{"compound": "In4AsP3", "space_group": "P-43m", "system": "interstitial H, in the growth that favours it most", "method": "r2SCAN+rVV10 with HSE06 band edges", "remark": "further charges may be stable", "formation energy with the Fermi level at midgap [eV]": 1.47}
{"compound": "Cu2GaAlSe4", "space_group": "I-42m", "system": "aluminum-on-gallium antisite (Al_{Ga}), Δμ at the growth limit of lowest defect ΔH_f", "method": "r2SCAN with HSE06 band edges", "formation energy with the Fermi level at midgap [eV]": -0.01}
{"compound": "YMgInS4", "space_group": "Imma", "system": "lithium-on-magnesium substitution (Li_{Mg}), Δμ at the growth limit of lowest defect ΔH_f", "method": "r2SCAN with HSE06 band edges", "formation energy with the Fermi level at midgap [eV]": 1.11}
{"compound": "Y2ScN3", "space_group": "P-3m1", "system": "vacant yttrium site (Va_{Y}), Δμ at the growth limit of lowest defect ΔH_f", "method": "r2SCAN with HSE06 band edges", "formation energy with the Fermi level at midgap [eV]": 5.83}
{"compound": "Ba2AgSi3", "space_group": "Fddd", "system": "N on Si's site, site 16f at 0.12 0.47 0.12, in the growth that favours it most", "method": "r2SCAN with HSE06 band edges", "formation energy with the Fermi level at midgap [eV]": 2.26}
{"compound": "Sr2ZnS3", "space_group": "Pnma", "system": "lithium-on-strontium substitution (Li_{Sr}), 4c site (0.24, 0.25, 0.96), most favorable growth conditions for this defect", "method": "r2SCAN with HSE06 band edges", "remark": "further charges may be stable", "formation energy with the Fermi level at midgap [eV]": 0.11}
{"compound": "Rh2O3(II)-type Al2O3", "system": "chlorine-on-oxygen substitution (Cl_{O}), position 8d, fractional coordinates 0.15, 0.39, 0.4, growth limit with the lowest E_form for this defect", "method": "r2SCAN with HSE06 band edges", "remark": "further charges may be stable", "formation energy with the Fermi level at midgap [eV]": 3.06}
{"compound": "chalcopyrite CuGaTe2", "system": "tellurium self-interstitial (Te_{i}), Δμ at the growth limit of lowest defect ΔH_f", "method": "r2SCAN+rVV10 with HSE06 band edges", "formation energy with the Fermi level at midgap [eV]": 2.77}
{"compound": "chalcopyrite MgSnAs2", "space_group": "I-42d", "system": "vacant magnesium site (Va_{Mg}), Δμ at the growth limit of lowest defect ΔH_f", "method": "r2SCAN+rVV10 with HSE06 band edges", "remark": "further charges may be stable", "formation energy with the Fermi level at midgap [eV]": 1.98}
{"compound": "LaSb3Te6", "space_group": "P2_1/m", "system": "nitrogen-on-tellurium substitution (N_{Te}), at (0.6, 0.25, 0.92), Wyckoff 2e, for the growth condition that minimizes the defect's E_f", "method": "r2SCAN+rVV10 with HSE06 band edges", "formation energy with the Fermi level at midgap [eV]": 1.86}
{"compound": "CaAl4S7", "space_group": "Pmn2_1", "system": "hydrogen in an interstitial position (H_{i}), Δμ at the growth limit of lowest defect ΔH_f", "method": "r2SCAN with HSE06 band edges", "formation energy with the Fermi level at midgap [eV]": 1.55}
{"compound": "alpha-LaB3O6", "system": "vacant boron site (Va_{B}), at (0, 0.78, 0.25), Wyckoff 4e, for the growth condition that minimizes the defect's E_f", "method": "r2SCAN with HSE06 band edges", "remark": "further charges may be stable", "formation energy with the Fermi level at midgap [eV]": 0.35}